LiCaGaN2 in P21/c, electrons
functional: HSE06 + SOC
Seebeck coefficient S at T = 600 K and doping concentration 1e+18 cm⁻³: -434 uV/K
Seebeck coefficient S at T = 600 K and doping concentration 1e+19 cm⁻³: -245 uV/K
Seebeck coefficient S at T = 600 K and doping concentration 1e+20 cm⁻³: -120 uV/K
Seebeck coefficient S at T = 600 K and doping concentration 1e+21 cm⁻³: -84 uV/K

AlCuNiHf in F-43m, #216
functional: r²SCAN
modulus of elasticity in shear: 60.4 GPa
Young's modulus E: 161 GPa
Poisson's ratio: 0.33
D_calc: 9.60 g/cm³
bulk modulus B: 162 GPa
universal anisotropy index A^U: 0.51

Ni3Pt in P63/mmc
functional: HSE
theoretical bandgap energy: 0.00 eV

M-TaYO4, at 600 K
functional: r²SCAN
phononic part of the thermal conductivity for heat flow along the crystallographic a axis: 3.4 W m-1 K-1
κ_ph ∥ b: 2.5 W m-1 K-1
lattice part of the thermal conductivity along c: 3.4 W m-1 K-1

Ir4Tb3Ge13 in Pm-3n, #223
functional: r²SCAN
density of electronic states at ε_F: 0.34 per eV per atom

Rh3V in Pm-3m, #221, substitutional Mo on the Rh site, 1 in 24
functional: GGA-PBEsol
DOS near E_F (about ±0.4 eV): 0.768 states/eV per atom

Ag2Pt3Cu3 in R-3m
functional: EAM (force field)
C44: 47.46 GPa
Γ-point frequency of the computational cell's topmost phonon branch: 229.8 1/cm
mixing energy relative to Pt5Cu3 and Ag5Cu3 in the R-3m structure: 154.6 meV per atom
ν_H: 0.358
polycrystalline longitudinal elastic wave velocity v_l: 4.104 km s⁻¹
v_t (polycrystal): 1.928 km s⁻¹

Sc4Y3LaO12 in Pm, #6
functional: r²SCAN
isochoric specific heat capacity (298 K): 0.509 kJ/(kg K)